{"formula": "C9H11NO3", "sg": "P1", "xc": "HSE06+D3(BJ)", "volume of the unit cell (24 atoms) [Å³]": 219.7}
{"formula": "RbAlO2", "sg": "I-42d", "xc": "PBEsol", "volume of the unit cell (Z = 4) [Å³]": 245.1}
{"formula": "Bi3O4", "sg": "Fm-3m", "xc": "r2SCAN+rVV10", "volume of the unit cell [Å³]": 1142, "number of formula units Z": 8}
{"formula": "CsK5Mg6F18", "sg": "C2/m", "xc": "r2SCAN+rVV10", "volume of the unit cell (60 atoms) [Å³]": 768.0}
{"formula": "Cu2HgPbS3Se", "sg": "Cm", "xc": "r2SCAN", "volume of the unit cell (16 atoms) [Å³]": 368.2}
{"formula": "SrTaNO2", "sg": "Pmc21", "xc": "r2SCAN", "volume of the unit cell (10 atoms) [Å³]": 133.0}
{"formula": "Zr2Pt6B", "sg": "Fm-3m", "xc": "r2SCAN", "volume of the unit cell (Z = 4) [Å³]": 565.5, "volume per atom [Å³]": 15.71}
{"formula": "In4SiTe4", "sg": "Pa-3", "xc": "r2SCAN+rVV10", "volume of the unit cell (72 atoms) [Å³]": 2303}
{"formula": "Rb2PtC2", "sg": "P-3m1", "xc": "r2SCAN+rVV10", "volume of the unit cell (5 atoms) [Å³]": 128.2}
{"formula": "Ti2PtNiGe2", "sg": "R3m", "xc": "SevenNet-l3i5 (machine-learned potential)", "volume of the unit cell (hexagonal axes, Z = 3) [Å³]": 294.9}
{"formula": "gray antimony (Sb)", "xc": "r2SCAN", "volume of the unit cell (hexagonal axes) [Å³]": 188.9, "number of atoms in the cell": 6}
{"formula": "Ta3Nb2Au", "sg": "P4/mmm", "xc": "MS0", "volume of the unit cell (6 atoms) [Å³]": 104.9}